| compound | symmetry | theory | result |
|---|---|---|---|
| Ge3Ni2Sc | I4/mmm | r²SCAN | unit cell volume (24 atoms) 403.2 Å³ |
| BiO6Ra2Yb | Fm-3m | r²SCAN | cell volume V 643.2 Å³; number of formula units Z 4 |
| Cs2I6Sn | Fm-3m | r²SCAN | cell volume V 1659 Å³; number of atoms in the cell 36 |
| ZrNbMoN3 | P6322 | rSCAN | volume of the conventional unit cell 131.7 Å³; number of atoms in the cell 12 |
| AgGaMg2Te4 | I-42m | optPBE-vdW | unit cell volume 532.7 Å³; number of formula units Z 2 |
| CGe8Si | Imm2 | r²SCAN+rVV10 | cell volume 401.9 Å³; number of formula units Z 2 |
| CsLaO2 | P63/mmc | HSE | unit cell volume 168.6 Å³; number of formula units Z 2 |
| Hg2SSe | Pmc21 | PET-OMat-S+D3(BJ) (machine-learned potential) | unit cell volume 221.8 Å³; number of formula units Z 2 |